formula; space group; system; theory; remark; result
InxAl1−xSb (x = 0.5)/InxAl1−xSb (x = 0.375) interface, (110) orientation, at the in-plane lattice constant of In0.375Al0.625Sb; -; -; HSE06+SOC; -; "electron barrier from the first layer into the second 0.106 eV; hole barrier from the first layer into the second 0.083 eV; theoretical first layer's gap 1.036 eV; theoretical second layer's gap 1.226 eV"
C10H18N2O3; P21; -; r²SCAN+rVV10; -; "nearest neighbours (H–N) 1.03 Å; nearest neighbours (C–H) 1.08 Å; nearest neighbours (C–O) 1.24 Å; nearest neighbours (C–N) 1.36 Å"
FeNi3S4; P-43m, No. 215; +1% (001) biaxial strain; LDA; -; magnetic moment 0.07 μB per atom
CuRuZn; P4/nmm, No. 129; -; r2SCAN; -; "electrons per atom (filled shells, Ru 4d) 7.4; band centre from the Fermi level (filled shells, Ru 4d) -2.94 eV; electrons per atom (filled shells, Cu 3d) 9.8; band centre from the Fermi level (filled shells, Cu 3d) -3.14 eV; electrons per atom (filled shells, Zn 3d) 10; band centre from the Fermi level (filled shells, Zn 3d) -7.44 eV"
tetragonal perovskite O3SnTi; P4mm, No. 99; -; r2SCAN; -; electron mass (in the ab plane) 0.88 m_e
CeHoZn2As2O2; P4mm; -; HSE06; 4f levels left out; theoretical least direct gap 1.58 eV
B18Ca2Sr; P4/mmm, No. 123; -; r2SCAN; metallic, and in good metals electrons carry most of the heat; "bulk over shear modulus 1.54; longitudinal sound speed 10.2 km/s; transverse sound speed 5.99 km/s; mean sound speed 6.64 km/s; Debye temperature 910 K; minimum lattice thermal conductivity 2.6 W/(m K)"
RbNaSn2Cl6; R3; -; PET-MAD-S 1.6 (machine-learned potential); -; lowest optical phonon at the zone centre (negative if imaginary) 43.00 cm⁻¹
Sc2NiPd; P4/mmm; -; PBEsol; doubtful; density of states within about 0.2 eV of the Fermi level 0.608 states/eV per atom
BiNSr3; Pm-3m, No. 221; at 300 kelvin; r²SCAN+rVV10; -; "frequency below which heat is carried in 100 nm grains (50%) 75 cm-1; frequency below which heat is carried in 100 nm grains (90%) 293 cm-1"
LuOs2Si2; I4/mmm, No. 139; -; HSE06; -; density of states within about 0.4 eV of the Fermi level 0.399 states/eV per atom
AuSnTe3; P-1, No. 2; -; r²SCAN+rVV10; -; "electrons per atom (filled shells, Au 5d) 9.6; band centre from the Fermi level (filled shells, Au 5d) -4.81 eV; electrons per atom (filled shells, Sn 5s) 1.9; band centre from the Fermi level (filled shells, Sn 5s) -6.03 eV; electrons per atom (filled shells, Sn 5p) 2.0; electrons per atom (filled shells, Te 5s) 1.9"
Ag3CrS4; I-42m, No. 121; -; HSE06; -; theoretical gap of one spin 2.65 eV
HfInMn4; F-43m, No. 216; neutral vacant In site (Va_In), 24-atom supercell, elemental reference states; HSE06; doubtful: it includes the strain energy of another functional's geometry; formation energy 2.28 eV
GaNiV; P6_3/mmc, No. 194; (10-10) surface, 10.7 Å thick film; r2SCAN; -; "mean distance to the nearest neighbour 2.409 Å; distance between the film's outermost nuclei 9.726 Å; shortest distance between two atoms 2.310 Å"
Ni2PtF8; C2/m; -; r²SCAN+U and HSE06; -; static dielectric constant 5.0